DFT-r2SCAN predicts that K2(H6TeO6)(SeO4) in C2/c, no. 15 has a K/μ of 2.34, a speed of longitudinal sound waves of 3.69 km/s, a shear sound velocity of 1.93 km/s, a mean sound speed of 2.16 km/s, a Debye temperature (Θ_D) of 278 K and an amorphous limit of the lattice thermal conductivity of 0.79 W m-1 K-1. DFT-r2SCAN gives orthorhombic perovskite YGaO3 a K/μ of 2.13, a speed of longitudinal sound waves of 7.22 km/s, a shear sound velocity of 3.88 km/s, a mean sound speed of 4.34 km/s, a Debye temperature (Θ_D) of 581 K and an amorphous limit of the lattice thermal conductivity of 1.7 W m-1 K-1. DFT-r2SCAN gives the silver hafnium fluoride Ag3Hf2F14 in P-1, no. 2 a K/μ of 1.83, a speed of longitudinal sound waves of 3.41 km/s, a shear sound velocity of 1.92 km/s, a mean sound speed of 2.13 km/s, a Debye temperature (Θ_D) of 259 K and an amorphous limit of the lattice thermal conductivity of 0.67 W m-1 K-1. DFT-r2SCAN predicts that ordered W0.25Mo0.75 in C2/m, no. 12 (remark: metallic, and in good metals electrons carry most of the heat) has a K/μ of 2.10, a speed of longitudinal sound waves of 6.11 km/s, a shear sound velocity of 3.30 km/s, a mean sound speed of 3.68 km/s, a Debye temperature (Θ_D) of 438 K and an amorphous limit of the lattice thermal conductivity of 1.1 W m-1 K-1. DFT-r2SCAN predicts that Y2C2S in C2/c, no. 15 (remark: metallic, and in good metals electrons carry most of the heat) has a K/μ of 1.64, a speed of longitudinal sound waves of 6.23 km/s, a shear sound velocity of 3.62 km/s, a mean sound speed of 4.01 km/s, a Debye temperature (Θ_D) of 463 K and an amorphous limit of the lattice thermal conductivity of 1.1 W m-1 K-1. DFT-r2SCAN predicts that Na3CaB5O10 in P-1, no. 2 has a K/μ of 2.38, a speed of longitudinal sound waves of 5.58 km/s, a shear sound velocity of 2.90 km/s, a mean sound speed of 3.24 km/s, a Debye temperature (Θ_D) of 427 K and an amorphous limit of the lattice thermal conductivity of 1.2 W m-1 K-1. r²SCAN+rVV10 gives C10H6N6O3 in P-1, no. 2 a K/μ of 2.79, a speed of longitudinal sound waves of 3.52 km/s, a shear sound velocity of 1.74 km/s, a mean sound speed of 1.95 km/s, a Debye temperature (Θ_D) of 266 K and an amorphous limit of the lattice thermal conductivity of 0.82 W m-1 K-1. DFT-r2SCAN gives the Ta-Mo-Cr compound Ta3MoCr8 in P3m1, no. 156 (remark: metallic, and in good metals electrons carry most of the heat) a K/μ of 3.22, a speed of longitudinal sound waves of 5.86 km/s, a shear sound velocity of 2.75 km/s, a mean sound speed of 3.09 km/s, a Debye temperature (Θ_D) of 387 K and an amorphous limit of the lattice thermal conductivity of 1.1 W m-1 K-1. DFT-r2SCAN gives the Mn-Ni-Ir-Al compound MnNiIrAl in F-43m, no. 216 (remark: metallic, and in good metals electrons carry most of the heat) a K/μ of 2.16, a speed of longitudinal sound waves of 5.53 km/s, a shear sound velocity of 2.96 km/s, a mean sound speed of 3.30 km/s, a Debye temperature (Θ_D) of 417 K and an amorphous limit of the lattice thermal conductivity of 1.1 W m-1 K-1. DFT-r2SCAN predicts that the Y-Pt-Ga compound YPtGa4 in Cmcm, no. 63 (remark: metallic, and in good metals electrons carry most of the heat) has a K/μ of 2.26, a speed of longitudinal sound waves of 4.33 km/s, a shear sound velocity of 2.29 km/s, a mean sound speed of 2.56 km/s, a Debye temperature (Θ_D) of 290 K and an amorphous limit of the lattice thermal conductivity of 0.72 W m-1 K-1. DFT-r2SCAN gives the tantalum manganese phosphide Ta5Mn4P4 in I4/m, no. 87 (remark: metallic, and in good metals electrons carry most of the heat) a K/μ of 1.71, a speed of longitudinal sound waves of 5.58 km/s, a shear sound velocity of 3.20 km/s, a mean sound speed of 3.55 km/s, a Debye temperature (Θ_D) of 444 K and an amorphous limit of the lattice thermal conductivity of 1.2 W m-1 K-1. DFT-r2SCAN predicts that the Cu-Zn-Al compound Cu4Zn3Al in I4/mmm, no. 139 (remark: metallic, and in good metals electrons carry most of the heat) has a K/μ of 2.86, a speed of longitudinal sound waves of 5.02 km/s, a shear sound velocity of 2.45 km/s, a mean sound speed of 2.75 km/s, a Debye temperature (Θ_D) of 353 K and an amorphous limit of the lattice thermal conductivity of 1.0 W m-1 K-1.